{"compound": "WTe2", "space_group": "P-6m2, No. 187", "method": "r2SCAN + spin-orbit coupling", "remark": "The undoped crystal's own electrons and holes change the coefficient by 10 μV/K or more up to 10¹⁹ per cm³ at 900 K, and the second set's often at heavier doping and lower temperature too. Those values hang on the gap, and on giving electrons and holes the same relaxation time. r2SCAN usually makes a gap too narrow", "intrinsic S at T = 600 K (DOS scattering model) [μV/K]": 425, "intrinsic S at T = 900 K (DOS scattering model) [μV/K]": 255}
{"compound": "perovskite LaRhO3(100) covered by fluorite-type NiSi2(110)", "method": "r2SCAN+rVV10", "remark": "this method failed a lab check: work of separation", "work of separation [J/m2]": 3.15}
{"compound": "Mg2ZnSeS2", "space_group": "Cmc21, No. 36", "method": "r2SCAN+rVV10", "theoretical density [g/cm3]": 3.16, "E_compound − E_competing phases [meV atom⁻¹]": 55, "cohesive energy per atom [eV/atom]": 3.72}
{"compound": "In4Bi3", "space_group": "Cmcm, No. 63", "system": "(171) face", "method": "r2SCAN+rVV10", "remark": "perhaps lowered by a distortion", "E_surf [J/m2]": 0.5}
{"compound": "La2Pt4GaSi3", "space_group": "P-4m2", "method": "r2SCAN", "shear modulus G [GPa]": 48.2, "elastic modulus [GPa]": 130, "lateral contraction ratio ν": 0.35, "theoretical density [g/cm3]": 10.8, "bulk modulus under hydrostatic loading [GPa]": 148, "universal anisotropy factor AU": 1.4}
{"compound": "wurtzite AlN", "space_group": "P63mc, No. 186", "system": "interstitial tungsten atom (W_i), in the growth that favours it most", "method": "r2SCAN with HSE06 band edges", "remark": "further charges may be stable", "defect formation enthalpy with the Fermi energy at midgap [eV]": 10.54}
{"compound": "Co2Be", "space_group": "Pnma, No. 62", "method": "r2SCAN", "theoretical density [g/cm3]": 7.16, "cohesive energy per atom [eV/atom]": 4.46, "electronic density of states at the Fermi level N(EF) [per eV per atom]": 0.70}
{"compound": "ErIrGa", "space_group": "Pnma", "system": "neutral Er vacancy, Er-rich", "method": "r2SCAN", "formation energy of the unrelaxed defect [eV]": 4.25, "change in net magnetisation with 4f moments omitted [μ_B]": 0.0}
{"compound": "rhombohedral IrF3(01-12) covered by cubic LaPt2(111)", "method": "r2SCAN+rVV10", "d_min (film–substrate) [Å]": 2.50, "potential step due to the interface dipole [eV]": -5.16}
{"compound": "Ag4Zn2Sn", "space_group": "I4/mmm, No. 139", "method": "r2SCAN", "remark": "metallic, and in good metals electrons carry most of the heat", "B/G": 7.09, "longitudinal wave speed cL [km/s]": 3.40, "sound velocity vT (shear mode) [km/s]": 1.17, "vm [km/s]": 1.33, "ΘD [K]": 151, "minimum lattice contribution to the thermal conductivity [W/(m K)]": 0.46}
{"compound": "1T-ZrTe2", "method": "r2SCAN+rVV10", "interlayer sliding barrier [meV Å⁻²]": 3.77, "energy barrier for interlayer sliding at the more resistant gap if two exist [meV Å⁻²]": 3.77}
{"compound": "KSr2LaTe4", "space_group": "P2/m, No. 10", "method": "r2SCAN+rVV10", "effective hole mass parallel to b [m_0]": 0.69, "effective hole mass 8° away from the [101] direction [m_0]": 0.74, "effective hole mass 7° away from the [10−1] direction [m_0]": 1.2}
{"compound": "Li2Nb4O11", "space_group": "C2/m, No. 12", "system": "hole transport", "method": "HSE06 + spin-orbit coupling", "remark": "The holes are so heavy that they may hop rather than move in bands, which the calculation assumes", "Seebeck coefficient α for a doping density of 1e+18/cm³ at room temperature [μV/K]": 760, "Seebeck coefficient α for a doping density of 1e+19/cm³ at room temperature [μV/K]": 562, "Seebeck coefficient α for a doping density of 1e+20/cm³ at room temperature [μV/K]": 364, "Seebeck coefficient α for a doping density of 1e+21/cm³ at room temperature [μV/K]": 170}
{"compound": "PbSi6C2Ge5", "space_group": "R3m, No. 160", "method": "HSE06", "DOS within ~0.4 eV of EF [states/eV per atom]": 0.041}
{"compound": "Y7Ga16Sb", "space_group": "P6/mmm", "method": "r2SCAN", "formation energy per atom [eV/atom]": -0.6}
{"compound": "ordered Sc0.4In0.6N", "space_group": "Imm2, No. 44", "method": "PBEsol", "K0 [GPa]": 140}